Simulation summary

* Pt2CuGa in P4/mmm: HISS electronic DOS in a window of about ±0.2 eV centered on the Fermi energy 0.174 states/eV per atom, mean magnitude of the group velocity on the Fermi surface 8.208 10⁵ m/s